Simulation summary

Crystal; Space group; Case; Method; Remark; Result
C40 CrSi2; P6_222; +3% [11-20] uniaxial strain; MACE-MPA-0 (machine-learned potential); -; softest optical mode frequency at q = 0 (negative if unstable) 189.3 cm-1
Zr2CuAs4; P-4m2; ε_biax = +0.75% in the (001) plane; PBEsol; -; softest optical mode frequency at q = 0 (negative if unstable) 86.09 cm-1
Ag2CdSiSSe3; Cm; ε_biax = -1% in the (001) plane; r²SCAN; -; softest optical mode frequency at q = 0 (negative if unstable) 29.22 cm-1
In3Al3NP5; P3m1; -; PBEsol; -; softest optical mode frequency at q = 0 (negative if unstable) 37.01 cm-1
SrNiAu2; R3m; -; N12; -; softest optical mode frequency at q = 0 (negative if unstable) 60.70 cm-1
CrCdInF6; P312; cell parameters taken from MoCdInF6; PET-OMat-S (machine-learned potential); -; softest optical mode frequency at q = 0 (negative if unstable) 36.58 cm-1
ZrTa7; P4/mmm; -; PBEsol; -; softest optical mode frequency at q = 0 (negative if unstable) 71.13 cm-1
AlTe; R3m; at 8 GPa; rev-vdW-DF2; -; "softest optical mode frequency at q = 0 (negative if unstable) 52.82 cm-1; isotropic average of the lattice thermal conductivity tensor at room temperature 7.980 W/(m K); c-axis lattice thermal conductivity at room temperature 7.517 W/(m K); isotopically pure lattice thermal conductivity κ_pure at room temperature, averaged over x, y and z 8.237 W/(m K)"
RuPtNiAl; F-43m; -; rVV10; -; softest optical mode frequency at q = 0 (negative if unstable) 131.1 cm-1
Na4InI5; Immm; cell parameters taken from Na4AgI5; PBEsol; -; softest optical mode frequency at q = 0 (negative if unstable) 20.13 cm-1
WRu2Ni; P4/mmm; cell parameters taken from NbRu2Ni; r²SCAN; -; softest optical mode frequency at q = 0 (negative if unstable) 89.52 cm-1
BiNbO4; C2/c; -1% biaxial strain in the (001) plane; MACE-MPA-0 (machine-learned potential); -; softest optical mode frequency at q = 0 (negative if unstable) 74.83 cm-1
BaRh2P2; I4/mmm; -; SevenNet-l3i5 (machine-learned potential); -; softest optical mode frequency at q = 0 (negative if unstable) 60.23 cm-1
ScSbO4; P2_1/c; -; PET-MAD-S 1.6+D3(BJ) (machine-learned potential); -; "softest optical mode frequency at q = 0 (negative if unstable) 119.0 cm-1; isotropic average of the lattice thermal conductivity tensor at room temperature 22.41 W/(m K); isotopically pure lattice thermal conductivity κ_pure at room temperature, averaged over x, y and z 22.50 W/(m K)"
ordered ScSe0.5S0.5; P6_3/mmc; -; PET-OMat-S (machine-learned potential); -; softest optical mode frequency at q = 0 (negative if unstable) 101.0 cm-1
MAX-phase Ta2GaC; -; -1.2% [1-100] uniaxial strain; r²SCAN; -; softest optical mode frequency at q = 0 (negative if unstable) 63.44 cm-1
Au2Al2SSe3; C2; -; r²SCAN; -; "softest optical mode frequency at q = 0 (negative if unstable) 41.77 cm-1; mean high-frequency relative permittivity 6.710; orientationally averaged refractive index in the long-wavelength limit 2.590"
LaBi2O4Br; P4/mmm; -; PBEsol; -; softest optical mode frequency at q = 0 (negative if unstable) 53.36 cm-1
Cs2ThCl4IBr; Cm; -; PBEsol; -; softest optical mode frequency at q = 0 (negative if unstable) 20.88 cm-1
YSF; Pnma; -; r²SCAN; -; "softest optical mode frequency at q = 0 (negative if unstable) 33.76 cm-1; mean high-frequency relative permittivity 4.156; orientationally averaged refractive index in the long-wavelength limit 2.039"
Na2AcYSe4; P2/m; -; SevenNet-0 (machine-learned potential); -; softest optical mode frequency at q = 0 (negative if unstable) 49.76 cm-1
ZnReO3; R-3; -; SevenNet-0 (machine-learned potential); doubtful: it relaxed to a cell whose proportions differ from the given one's by over 8%; softest optical mode frequency at q = 0 (negative if unstable) -133.1 cm-1
FeTaF6; Fm-3m; -2% [001] uniaxial strain; PBEsol; -; softest optical mode frequency at q = 0 (negative if unstable) -26.17 cm-1
NbV2Al3; C2/m; -; PBEsol; -; softest optical mode frequency at q = 0 (negative if unstable) 182.4 cm-1